Mn$_2$(SeO$_3$)(SeO$_4$) in R3, no. 146 by r2SCAN+U+rVV10 -> unit cell volume (hexagonal axes) 472.9 Å³, number of atoms in the cell 33
Nb4P3 in Cmcm by r²SCAN -> unit cell volume 898.8 Å³, number of atoms in the cell 56
CsAsH in C2/m by PBEsol -> unit cell volume (Z = 4) 328.4 Å³
Rb$_2$PtI$_4$ in P4/mmm, no. 123 by r2SCAN+rVV10 -> unit cell volume (Z = 1) 307.1 Å³
Nb$_5$Ru$_4$B in P$\bar{1}$, no. 2 by r²SCAN -> unit cell volume 1193 Å³, number of atoms in the cell 80, volume per atom 14.91 Å³
Cd$_2$WC$_2$ in Imm2, no. 44 by MACE-MPA-0 (machine-learned potential) (remark: doubtful: it relaxed to a cell whose proportions differ from the given one's by over 8%) -> unit cell volume (10 atoms) 185.0 Å³, volume per atom 18.50 Å³
CsRb$_3$Se$_{12}$ in P1, no. 1 by HSE06 -> unit cell volume 575.6 Å³, number of formula units Z 1, volume per atom 35.98 Å³
layered perovskite Sr2MoO4 in I4/mmm by r²SCAN -> unit cell volume (14 atoms) 198.4 Å³
MgCu$_2$GeSe$_4$ in I$\bar{4}$, no. 82 by PBEsol -> unit cell volume (Z = 2) 357.2 Å³
Co$_3$ZnF$_8$ in P2/m, no. 10 by PET-OMat-S (machine-learned potential) -> unit cell volume 145.6 Å³, number of atoms in the cell 12
HfRuTiN3 in Imm2 by MACE-MPA-0 (machine-learned potential) (remark: doubtful: it relaxed to a cell whose proportions differ from the given one's by over 8%) -> unit cell volume 122.3 Å³, number of atoms in the cell 12
HfTiVN$_3$ in P3m1, no. 156 by r²SCAN -> unit cell volume (Z = 1) 59.75 Å³, volume per atom 9.959 Å³
Sr2Ca3Ni2 in C2/m by PBEsol -> unit cell volume (14 atoms) 417.8 Å³
In$_3$GaN$_4$ in P$\bar{4}$3m, no. 215 by PET-OMat-S (machine-learned potential) -> unit cell volume 119.3 Å³, number of formula units Z 1
Ag2MnTeO6 in P-31c by PBE -> unit cell volume 264.4 Å³, number of atoms in the cell 20
VO$_2$(B) in C2/m, no. 12 by MACE-MPA-0 (machine-learned potential) -> unit cell volume 289.0 Å³, number of formula units Z 8, volume per atom 12.04 Å³
Sr$_4$Pt$_9$Al$_{13}$ in P$\bar{6}$m2, no. 187 by r²SCAN -> unit cell volume 486.2 Å³, number of atoms in the cell 26
CdBeSe2 in I-42d by r²SCAN -> unit cell volume (Z = 4) 354.7 Å³
TiCrO$_3$ in R32, no. 155 by SevenNet-l3i5 (machine-learned potential) -> unit cell volume (hexagonal axes) 332.6 Å³, number of formula units Z 6, volume per atom 11.09 Å³
La$_3$YO$_6$ in R$\bar{3}$, no. 148 by HSE06 -> unit cell volume (hexagonal axes, Z = 6) 1043 Å³
ZrPdIn$_2$ in P4/mmm, no. 123 by PBEsol+SOC -> unit cell volume 76.70 Å³, number of formula units Z 1, volume per atom 19.17 Å³
NbZr$_2$TiN$_2$ in Amm2, no. 38 by mBEEF -> unit cell volume 171.9 Å³, number of formula units Z 2, volume per atom 14.32 Å³
Ga$_2$HfS$_4$ in P3m1, no. 156 by r2SCAN+rVV10 -> unit cell volume 155.0 Å³, number of formula units Z 1, volume per atom 22.14 Å³
Y$_2$CoGa$_8$ in P4/mmm, no. 123 by PBE -> unit cell volume (11 atoms) 201.0 Å³